HSE06 + SOC run on In0.75Ga0.25As0.75Sb0.25/AlxGa1−xSb (x = 0.75) heterostructure on InAs(001) finished: Ec(Al0.75Ga0.25Sb) - Ec(In0.75Ga0.25As0.75Sb0.25) = 1.26 eV, Ev(In0.75Ga0.25As0.75Sb0.25) - Ev(Al0.75Ga0.25Sb) = -0.0809 eV, calculated energy gap of In0.75Ga0.25As0.75Sb0.25 = 0.137 eV, calculated energy gap of Al0.75Ga0.25Sb = 1.31 eV
HSE06 + SOC run on AlAs/In0.0625Al0.9375As0.5P0.5 heterostructure on GaAs(001) finished: Ec(In0.0625Al0.9375As0.5P0.5) - Ec(AlAs) = -0.164 eV, Ev(AlAs) - Ev(In0.0625Al0.9375As0.5P0.5) = 0.153 eV, calculated energy gap of AlAs = 1.971 eV, calculated energy gap of In0.0625Al0.9375As0.5P0.5 = 1.961 eV
HSE06 + SOC run on GaSb/AlAs1−xSbx (x = 0.6875) heterostructure on In0.125Al0.875Sb(001) finished: Ec(AlAs0.3125Sb0.6875) - Ec(GaSb) = 0.321 eV, Ev(GaSb) - Ev(AlAs0.3125Sb0.6875) = 0.501 eV, calculated energy gap of GaSb = 0.369 eV, calculated energy gap of AlAs0.3125Sb0.6875 = 1.19 eV
HSE06 + SOC run on In0.8125Al0.1875P0.8125Sb0.1875/InAs on InAs(001) finished: Ec(InAs) - Ec(In0.8125Al0.1875P0.8125Sb0.1875) = -0.603 eV, Ev(In0.8125Al0.1875P0.8125Sb0.1875) - Ev(InAs) = -0.052 eV, calculated energy gap of In0.8125Al0.1875P0.8125Sb0.1875 = 0.955 eV, calculated energy gap of InAs = 0.300 eV
HSE06 + SOC run on ZnTe/MgSe on GaSb(001) finished: Ec(MgSe) - Ec(ZnTe) = -0.228 eV, Ev(ZnTe) - Ev(MgSe) = 1.63 eV, calculated energy gap of ZnTe = 1.96 eV, calculated energy gap of MgSe = 3.36 eV
HSE06 + SOC run on Ge/GaAs0.375P0.4375Sb0.1875 heterostructure on Ge(110) (remark: this method failed a lab check: barrier for electrons) finished: Ec(GaAs0.375P0.4375Sb0.1875) - Ec(Ge) = 0.242 eV
HSE06 + SOC run on Si0.90625Sn0.09375/Si0.75Ge0.25 on Si(001) finished: Ec(Si0.75Ge0.25) - Ec(Si0.90625Sn0.09375) = 0.108 eV, calculated energy gap of Si0.90625Sn0.09375 = 0.693 eV, calculated energy gap of Si0.75Ge0.25 = 0.935 eV
HSE06 + SOC run on GaP/GaAs1−xPx (x = 0.875) heterostructure on GaP(001) finished: Ec(GaAs0.125P0.875) - Ec(GaP) = -0.00874 eV, Ev(GaP) - Ev(GaAs0.125P0.875) = -0.115 eV, calculated energy gap of GaP = 2.22 eV, calculated energy gap of GaAs0.125P0.875 = 2.09 eV
HSE06 + SOC run on In0.25Al0.6875Ga0.0625As0.4375P0.5625/AlAs heterostructure on GaAs0.875Sb0.125(001) finished: Ec(AlAs) - Ec(In0.25Al0.6875Ga0.0625As0.4375P0.5625) = 0.0388 eV, Ev(In0.25Al0.6875Ga0.0625As0.4375P0.5625) - Ev(AlAs) = -0.0544 eV, calculated energy gap of In0.25Al0.6875Ga0.0625As0.4375P0.5625 = 1.94 eV, calculated energy gap of AlAs = 1.93 eV
HSE06 + SOC run on Ge/InxGa1−xAs (x = 0.125) heterostructure on Ge(110) (remark: this method failed a lab check: barrier for electrons) finished: Ec(In0.125Ga0.875As) - Ec(Ge) = -0.104 eV
HSE06 + SOC run on In0.5625Al0.125Ga0.3125As/AlAs1−xSbx (x = 0.4375) heterostructure on InP(001) finished: Ec(AlAs0.5625Sb0.4375) - Ec(In0.5625Al0.125Ga0.3125As) = 0.739 eV, Ev(In0.5625Al0.125Ga0.3125As) - Ev(AlAs0.5625Sb0.4375) = 0.0429 eV, calculated energy gap of In0.5625Al0.125Ga0.3125As = 0.771 eV, calculated energy gap of AlAs0.5625Sb0.4375 = 1.55 eV
HSE06 + SOC run on InAs/InP heterostructure on InP(110) finished: Ec(InP) - Ec(InAs) = 0.396 eV, Ev(InAs) - Ev(InP) = 0.613 eV, calculated energy gap of InAs = 0.375 eV, calculated energy gap of InP = 1.38 eV; vs lab value: the interface of InP with InAs: conduction band offset = 0.5 eV (InP's edge is the higher)
HSE06 + SOC run on In0.8125Al0.1875As0.625Sb0.375/In0.375Ga0.625As0.5Sb0.5 heterostructure on GaSb(001) finished: Ec(In0.375Ga0.625As0.5Sb0.5) - Ec(In0.8125Al0.1875As0.625Sb0.375) = -0.012 eV, Ev(In0.8125Al0.1875As0.625Sb0.375) - Ev(In0.375Ga0.625As0.5Sb0.5) = -0.133 eV, calculated energy gap of In0.8125Al0.1875As0.625Sb0.375 = 0.398 eV, calculated energy gap of In0.375Ga0.625As0.5Sb0.5 = 0.253 eV
HSE06 + SOC run on Ge0.96875Sn0.03125/GaAs on GaAs(110) (remark: this method failed a lab check: barrier for electrons) finished: Ec(GaAs) - Ec(Ge0.96875Sn0.03125) = 0.0735 eV
HSE06 + SOC run on In0.6875Ga0.3125As/In0.125Al0.3125Ga0.5625As0.5625Sb0.4375 on In0.25Ga0.75As(001) finished: Ec(In0.125Al0.3125Ga0.5625As0.5625Sb0.4375) - Ec(In0.6875Ga0.3125As) = 0.810 eV, Ev(In0.6875Ga0.3125As) - Ev(In0.125Al0.3125Ga0.5625As0.5625Sb0.4375) = -0.226 eV, calculated energy gap of In0.6875Ga0.3125As = 0.505 eV, calculated energy gap of In0.125Al0.3125Ga0.5625As0.5625Sb0.4375 = 1.09 eV
HSE06 + SOC run on ZnxMg1−xTe (x = 0.875)/AlAs1−xSbx (x = 0.6875) heterostructure on GaSb(110) (remark: this method failed a lab check: barrier for electrons) finished: Ec(AlAs0.3125Sb0.6875) - Ec(Zn0.875Mg0.125Te) = -0.136 eV